Simulation summary

| crystal | space group | theory | conventional cell volume (6 atoms) [Å³] |
|---|---|---|---|
| MgLaPt2Al2 intermetallic | P-3m1 | r2SCAN+rVV10 | 117.5 |